Calculated properties

Ce3CCl5 in C2/c | r2SCAN+U | energy separation between the spin-up and spin-down valence band maxima: 0.71 eV | opposite-spin CBM relative to the overall CBM: 0.53 eV
Eu2TeI2 in R-3m | r2SCAN+rVV10 | energy separation between the spin-up and spin-down valence band maxima: 2.27 eV | opposite-spin CBM relative to the overall CBM: 0.46 eV
RuPbTlCl6 in P-31c | r2SCAN+rVV10 | energy separation between the spin-up and spin-down valence band maxima: 0.33 eV | opposite-spin CBM relative to the overall CBM: 1.16 eV
Ni4B2S6O25 in P-3 | r2SCAN+U | energy separation between the spin-up and spin-down valence band maxima: 0.17 eV | opposite-spin CBM relative to the overall CBM: 2.07 eV
Gd3Si6N11 in P4bm | r²SCAN | energy separation between the spin-up and spin-down valence band maxima: 0.12 eV | opposite-spin CBM relative to the overall CBM: 0.36 eV
SrEuO(BO3) in Pnma | r²SCAN | energy separation between the spin-up and spin-down valence band maxima: 0.92 eV | opposite-spin CBM relative to the overall CBM: 3.27 eV